Simulation summary

AmNaP2S6 (P-1) was studied in DFT-HSE06, where its calculated direct band gap equals 1.75 eV.

PdAu2In2 (R-3m) was studied in DFT-r2SCAN, where its ΔEf equals -0.3 eV/atom.

Within r2SCAN with spin–orbit coupling, MnCoNi2 (I4/mmm) is found to have a m_orb(Co) for M ∥ c of 0.072 μB, a m_orb(Ni) for M ∥ c of 0.038 μB, an orbital moment per Co atom (M ∥ a) of 0.076 μB and an orbital moment per Ni atom (M ∥ a) of 0.040 μB.

Cd2Pb3Se5 (R-3m) (ε_[11-20] = -1%, uniaxial) was studied in DFT-PBEsol (remark: doubtful: the gap is so narrow that the bands may be inverted), where its CBM effective mass equals 0.16 mₑ.

TaV4Mn5 (P4/mmm) was studied in DFT-r2SCAN, where its largest spin magnetic moment in an atom-centered sphere equals 2.76 μB.

A dysprosium atom occupying a tin lattice site in SnZrF6 (P2/c) was studied in r2SCAN+rVV10 with HSE06 band edges, where its PL FWHM (300 K, hole capture, initial charge 0) equals 0.74 eV.

Sn4TeS7 (P3m1) (biaxially strained by +1.5% in the (0001) plane) was studied in MACE-MPA-0+D3(BJ) (machine-learned potential), where its ΔE vs. the undeformed cell equals 4.723 meV/atom and its average in-plane stress (σxx + σyy)/2 (tensile > 0) equals 2.066 GPa.

Within DFT-r2SCAN, a self-trapped hole in Mg2C3 (C2/m) (remark: no self-trapped carrier was found) is found to have a self-trapping energy of 0.00 eV.